According to WC, Mo3Al5 [Cmmm] (remark: doubtful: it includes the strain energy of another functional's geometry) has a formation energy of -0.1 eV per atom. According to r2SCAN+U, iron(III) hydrogen pyrophosphate [#14] has a mean Bader basin volume (Fe) of 7.5 Å³, a mean Bader basin volume (H) of 1.3 Å³, a mean Bader basin volume (P) of 2.8 Å³ and a mean Bader basin volume (O) of 15.7 Å³. According to r2SCAN+rVV10 with HSE06 band edges, 6H SiC(0001)B on P42/nmc ZrO2(101) has a valence offset (film less substrate) of 2.55 eV and a conduction offset (film less substrate) of -0.233 eV. At the r2SCAN+rVV10 level, Cs2Si2S5 [#15] shows an energy above hull of 0.0 meV/atom, a cohesive energy of 4.16 eV/atom and a density of 2.97 g/cm³. At the r2SCAN with HSE06 band edges level, the P_Si defect in enstatite (magnesium metasilicate) (site 8c at 0.05 0.73 0.66) shows a unpaired electrons (charge +1) of 0.00, a unpaired electrons (charge 0) of 1 and a unpaired electrons (charge -1) of 0.00. At the r2SCAN+rVV10 with HSE06 band edges level, I4/mmm SnF4(001) on I4/mmm K2MgH4(001) shows a valence offset (film less substrate) of -5.13 eV and a conduction offset (film less substrate) of -4.19 eV. According to r2SCAN+rVV10 with HSE06 band edges, Fm-3m DyH2(111) on P-3m1 MgO2H2(0001) (remark: this method failed a lab check: a barrier's change between two metals on one substrate; 4f levels left out) has an electron barrier of 2.77 eV and a hole barrier of 3.77 eV. According to r2SCAN+rVV10 with HSE06 band edges, the V_C defect in C6H4Ag2N8 [#33] (site 4a at 0.15 0.97 0.15, in equilibrium with the phases into which the crystal would decompose) has a formation energy with Fermi level at valence band top (charge 0) of 0.69 eV. According to r2SCAN+U, rubidium tetrafluoroferrate(III) [#127] has a net magnetic moment of 0.0 μB per atom. According to r²SCAN, MgCdZnSe3 [Cm] has a mean distance from the Se site to its 4 nearest neighbours of 2.563 Å. According to PBEsol, CuAl [#221] (+1.6% biaxial strain in the (001) plane) has a lowest optical phonon at the zone centre (negative if imaginary) of 251.1 cm⁻¹. According to r2SCAN+rVV10, cubic PbTe(100) on top of tetragonal SrO2(001) has a work of separation of 0.401 J/m², a shortest distance across of 3.05 Å and an interface dipole of 0.322 eV. According to r2SCAN with HSE06's shift, a-ZrO1.58N0.28 (remark: a learned potential made the glass) has a theoretical Tauc gap of 3.65 eV and a refractive index at 633 nm of 2.330. At the r²SCAN level, Sc2ZrRh3 [#123] shows a permittivity at 633 nm (ε1) of -3.4 and a permittivity at 633 nm (ε2) of 12. According to r²SCAN, Sr2ScPd3As4 [#115] has a formation energy of -1.0 eV per atom. According to r²SCAN, SrMg2Ag3 [#63] has a quadrupole coupling size (Mg) of 3.41 MHz and a highest NQR line (Mg) of 0.997 MHz.